Computed values

hybrid DFT (HSE06) run on ScGaB2O6 in R-3, no. 148 finished: lattice contribution to the a-axis thermal conductivity at room temperature (HSE06 + BTE) = 14.53 W m⁻¹ K⁻¹, phononic thermal conductivity κ_ph parallel to the crystallographic b axis at room temperature from the BTE at the HSE06 level = 14.53 W m⁻¹ K⁻¹, lattice thermal conductivity along the c axis at room temperature (BTE, HSE06) = 12.27 W m⁻¹ K⁻¹, κ-weighted median phonon MFP (HSE06, BTE, 300 K) = 37.8 nm, directionally averaged lattice thermal conductivity κ_L of the isotopically pure crystal at room temperature from the HSE06 phonon BTE = 13.99 W m⁻¹ K⁻¹, fraction of the scattering of heat-carrying phonons arising from four-phonon (4ph) processes in an HSE06 Boltzmann transport calculation at room temperature = 3.0 %
hybrid DFT (HSE06) run on K2SiAs2 in Ibam, no. 72 finished: lattice contribution to the a-axis thermal conductivity at room temperature (HSE06 + BTE) = 0.93 W m⁻¹ K⁻¹, phononic thermal conductivity κ_ph parallel to the crystallographic b axis at room temperature from the BTE at the HSE06 level = 0.77 W m⁻¹ K⁻¹, lattice thermal conductivity along the c axis at room temperature (BTE, HSE06) = 2.51 W m⁻¹ K⁻¹, κ-weighted median phonon MFP (HSE06, BTE, 300 K) = 16.4 nm, directionally averaged lattice thermal conductivity κ_L of the isotopically pure crystal at room temperature from the HSE06 phonon BTE = 1.42 W m⁻¹ K⁻¹, fraction of the scattering of heat-carrying phonons arising from four-phonon (4ph) processes in an HSE06 Boltzmann transport calculation at room temperature = 12.4 %